| Compound | Method | Remark | Unit cell volume (Z = 8) [Å³] |
|---|---|---|---|
| pyrochlore O7Ru2Y2 | DFT-PBEsol | doubtful | 1021 |